HSE06 hybrid DFT run on Sr3NbFe2O9 [P-3m1], neutral Fe vacancy, 45-atom cell finished: total magnetic moment per cell = 19 μ_B, maximum local spin moment = 4.049 μ_B
r2SCAN meta-GGA run on Sr3As2 [P-3m1], carbon replacing arsenic, 1/12 substitution finished: total magnetic moment per cell = 1.001 μ_B, maximum local spin moment = 0.369 μ_B
r2SCAN meta-GGA run on ZnCdO2 [I-42d], neutral cadmium vacancy, supercell size: 32 atoms finished: total magnetic moment per cell = 2 μ_B, maximum local spin moment = 0.394 μ_B
TASK run on PbN3Cl [P21/m], sulfur replacing chlorine, 1/6 substitution (remark: doubtful: the moment doesn't fit the electron count, so bands are partly filled on this k-mesh) finished: total magnetic moment per cell = 0.787 μ_B, maximum local spin moment = 0.205 μ_B
r2SCAN+D3(BJ) run on AlSc3Y2N6 [C2], neutral yttrium vacancy (site 1 of 2), supercell size: 48 atoms (remark: doubtful: the moment doesn't fit the electron count, so bands are partly filled on this k-mesh) finished: total magnetic moment per cell = 1.593 μ_B, maximum local spin moment = 0.491 μ_B
HISS run on Ti2CuTe4 [I41/amd], indium replacing copper, 1/4 substitution finished: total magnetic moment per cell = 7.425 μ_B, maximum local spin moment = 0.979 μ_B
GGA-PBEsol run on CdGeP2 chalcopyrite, zirconium replacing cadmium, 1/16 substitution finished: total magnetic moment per cell = 1.988 μ_B, maximum local spin moment = 0.614 μ_B
HSE06 hybrid DFT run on Zn2TiO4 [Fd-3m], Al substituting for Zn, 1 in 8 finished: total magnetic moment per cell = 1 μ_B